First-principles data

Within r2SCAN, Co2 Pt1 (#63) is found to have an energy above hull of 40 meV/atom, a cohesive energy of 5.13 eV/atom, a states at Fermi level of 0.53 per eV per atom, an unenhanced Sommerfeld coefficient of 3.72 mJ/(mol K²), a density of 13.94 g/cm³ and a formation energy with spin-orbit coupling of -0.078 eV/atom.
Ba2 In12 Pd7 (#174) was studied in r2SCAN, where its energy above hull equals 26 meV/atom, its cohesive energy equals 3.51 eV/atom, its states at Fermi level equals 0.37 per eV per atom, its unenhanced Sommerfeld coefficient equals 18.3 mJ/(mol K²) and its density equals 8.55 g/cm³.
Within r2SCAN, Ag3 F8 Se1 (#21) is found to have an energy above hull of 112 meV/atom, a cohesive energy of 2.88 eV/atom, a states at Fermi level of 0.50 per eV per atom, an unenhanced Sommerfeld coefficient of 14.0 mJ/(mol K²) and a density of 4.37 g/cm³.
Within r2SCAN, Ca3 Ni2 Si4 (#12) is found to have an energy above hull of 43 meV/atom, a cohesive energy of 4.39 eV/atom, a states at Fermi level of 0.33 per eV per atom, an unenhanced Sommerfeld coefficient of 7.11 mJ/(mol K²) and a density of 3.28 g/cm³.
Within r2SCAN, Ga1 Ge3 Zr5 (#193) is found to have an energy above hull of 45 meV/atom, a cohesive energy of 5.60 eV/atom, a states at Fermi level of 0.55 per eV per atom, an unenhanced Sommerfeld coefficient of 11.70 mJ/(mol K²) and a density of 7.22 g/cm³.
Within r2SCAN, Sc6ZnBi2 (P-62m) is found to have an energy above hull of 13 meV/atom, a cohesive energy of 3.88 eV/atom, a states at Fermi level of 0.49 per eV per atom, an unenhanced Sommerfeld coefficient of 10.35 mJ/(mol K²), a density of 5.84 g/cm³ and a formation energy with spin-orbit coupling of -0.506 eV/atom.
Within r2SCAN, As1 P1 U1 (#129) is found to have an energy above hull of 0.0 meV/atom, a cohesive energy of 4.87 eV/atom, a states at Fermi level of 0.38 per eV per atom, an unenhanced Sommerfeld coefficient of 2.70 mJ/(mol K²), a density of 9.22 g/cm³ and a formation energy with spin-orbit coupling of -0.988 eV/atom.
Na3Np2VSe6 (C2/m) was studied in r2SCAN, where its energy above hull equals 15 meV/atom, its cohesive energy equals 4.22 eV/atom, its states at Fermi level equals 0.18 per eV per atom, its unenhanced Sommerfeld coefficient equals 5.0 mJ/(mol K²), its density equals 5.91 g/cm³ and its formation energy with spin-orbit coupling equals -1.546 eV/atom.